Computed values

| Formula | Symmetry | Functional | Bulk modulus [GPa] |
|---|---|---|---|
| Sc6Ag5Bi | Immm | DFT-r2SCAN | 83 |
| Cr3Sn | Pm-3n | DFT-r2SCAN | 215 |
| LaNi2GeSb | P4/nmm, no. 129 | DFT-r2SCAN | 113 |
| Ca2PtB | R3m, no. 160 | SevenNet-l3i5 (machine-learned potential) | 41 |
| ScZnPO | R-3m | DFT-r2SCAN | 112 |
| terbium iron garnet (Tb3Fe5O12) | - | HSE06+D3 | 175 |
| Ga24OsB7N32 | P1, no. 1 | DFT-r2SCAN | 200 |
| β-NaCaAlF6 | - | DFT-r2SCAN | 65 |
| LaCo2Ga | R-3m, no. 166 | DFT-PBEsol | 94 |
| La4Cu2O | I4/mmm, no. 139 | DFT-r2SCAN | 63 |
| La3IrIn5 | P-62m | DFT-r2SCAN | 65 |
| TbPtGa | Pnma | DFT-r2SCAN | 123 |
| VGeSi | I4mm, no. 107 | DFT (LDA) | 173 |
| LaScSn | I4/mmm, no. 139 | DFT-r2SCAN | 59 |
| HfMnSb2 | P-3m1, no. 164 | DFT-r2SCAN | 68 |
| Th5Sn3 | P6_3/mcm, no. 193 | DFT-r2SCAN | 76 |
| RuO3 | P6_322, no. 182 | DFT-r2SCAN | 176 |
| Hf2ZrLiN | P4/mmm, no. 123 | DFT-PBEsol | 135 |
| Cu3InO6 | R-3 | DFT-r2SCAN | 169 |
| Ti2Ta4Nb5 | P-1, no. 2 | DFT-r2SCAN | 172 |
| LaCl2I | R-3m, no. 166 | vdW-DF-cx | 26 |
| YSc4S4 | C2/m, no. 12 | DFT-r2SCAN | 88 |
| Ti6Ga2As | P-62m, no. 189 | DFT-r2SCAN | 135 |
| Ca4MgAg | P4/mmm, no. 123 | MACE-MPA-0 (machine-learned potential) | 22 |